Computed values

Y2MgPt2 (Immm) / r²SCAN / unit cell volume (Z = 2) 215.3 Å³ / volume per atom 21.53 Å³
magnesium manganese oxide (Mg5Mn2O8) (Immm) / HSE / unit cell volume 300.0 Å³ / number of atoms in the cell 30 / volume per atom 10.00 Å³
Ga3ScO6 (R3) / GGA-PBE / unit cell volume (hexagonal axes) 318.7 Å³ / number of formula units Z 3
Y2Pt4ZnGa3 (P-4m2) / r²SCAN / unit cell volume 182.0 Å³ / number of formula units Z 1